triclinic Pr10Ge6O27 in P1
functional: DFT (r2SCAN)
remark: 4f moments left out
total spin moment per formula unit: 0.00 μB

tetragonal Sr4ThRh4Ge4H5F in I-4m2
functional: DFT (r2SCAN)
total magnetic moment: 0.44 μB/formula unit

Na4AlSe3 in C2/m
functional: r2SCAN+rVV10
net magnetic moment: 0.00 μB/formula unit

Heusler Ni2MnSn
functional: DFT (PBEsol)
total magnetic moment: 3.99 μB/formula unit

tetragonal YBe2Si2 in P4/nmm
functional: DFT (r2SCAN)
total magnetic moment per formula unit: 0.00 μ_B

hexagonal Zr4Sb5 in P63/mcm
functional: DFT (r2SCAN)
net moment: 0.00 μB/formula unit

orthorhombic YAl3N4 in Pca21
functional: DFT (r2SCAN)
magnetic moment: 0.00 μB per formula unit

Dy2Hf2O7 in Fd-3m
functional: DFT (PBEsol)
remark: other calculations of this phase find no net moment
M_tot: 10.00 μB per formula unit

monoclinic ThZr3ICl3 in Pm
functional: optB86b-vdW
M_tot: 0.00 μB per formula unit

RuGa2 in Fddd
functional: DFT (r2SCAN)
net magnetic moment: 0.00 μB/formula unit

monoclinic Pd5IrTe4 in C2
functional: DFT (r2SCAN)
magnetic moment: 0.00 μB per formula unit

VCo4Ga3 in Cmcm
functional: r2SCAN+rVV10
remark: another spin order may be lower
net moment per formula unit: 2.10 μB

tetragonal EuC2 in I4/mmm
functional: PBEsol+U+SOC
remark: doubtful: the result may owe much to the strain of another method's geometry; other calculations of this phase find no net moment
magnetic moment: 6.77 μB per formula unit

Mn2GeN3 in Cmc21
functional: DFT (r2SCAN)
net moment per formula unit: 0.00 μB

monoclinic W2O3I4 in C2/m
functional: r2SCAN+D4
remark: the magnetic order is undecided
magnetic moment: 0.23 μB/formula unit

tetragonal Sc2HfZn in P4/mmm
functional: DFT (r2SCAN)
total magnetic moment per formula unit: 0.00 μB